The (102) surface of Sn$_{2}$Te$_{3}$ (Pnma) (outermost layer Sn, subsurface Te) was studied in r2SCAN+rVV10, where its azimuthally averaged tensile surface stress equals 0.6 N/m.

The (110) surface of Y3AlC (Pm-3m) (ending in half a plane of Y over YAlC) was studied in r2SCAN, where its azimuthally averaged tensile surface stress equals 1.3 N/m.

Within r2SCAN+rVV10, the (130) surface of CsDySe$_{3}$Zn (Cmcm) (outermost layer Zn, subsurface Cs) (remark: 4f levels left out) is found to have an azimuthally averaged tensile surface stress of 0.3 N/m.

The (110) surface of BaLaRh$_{4}$ (F$\bar{4}$3m) (outermost layer a half-occupied layer of Rh, subsurface BaLaRh$_{2}$) was studied in r2SCAN, where its azimuthally averaged tensile surface stress equals 1.6 N/m.

The (100) surface of Hf$_{2}$NbSi$_{2}$ (P4/mbm) (outermost layer a half-occupied layer of Nb, subsurface Si) was studied in r2SCAN, where its azimuthally averaged tensile surface stress equals 1.7 N/m.

Within r2SCAN, the (001) surface of CoGa$_{4}$Sr (Pmma) (outermost layer Sr, subsurface 2 Ga) is found to have an azimuthally averaged tensile surface stress of 0.7 N/m.

The (131) surface of S$_{2}$SeSr$_{6}$Te$_{3}$ (C2/m) (outermost layer S2SeSr6Te3, subsurface S2SeSr6Te3) was studied in r2SCAN+rVV10, where its azimuthally averaged tensile surface stress equals 0.8 N/m.

Within r2SCAN, the (110) surface of C$_{2}$N$_{3}$Ti$_{8}$ (C2/m) (outermost layer 2 Ti, subsurface CN) is found to have an azimuthally averaged tensile surface stress of 1.0 N/m.

Within r2SCAN, the (10$\bar{1}$2) surface of AsCuSr (P6$_{3}$/mmc) (outermost layer CuAs, subsurface 2 Sr) is found to have an azimuthally averaged tensile surface stress of 0.1 N/m.

Within r2SCAN, the (131) surface of HfZr2C3 (C2/m) (ending in HfZr2C3 over HfZr2C3) is found to have an azimuthally averaged tensile surface stress of 3.0 N/m.

Within r2SCAN+U, the (010) surface of In$_{2}$O$_{7}$V$_{2}$ (Cm) (outermost layer In, subsurface 2 O) is found to have an azimuthally averaged tensile surface stress of -1.1 N/m.

The (110) surface of Mo$_{4}$Nb (C2/m) (outermost layer Mo, subsurface Mo and Nb) was studied in r2SCAN, where its azimuthally averaged tensile surface stress equals 1.8 N/m.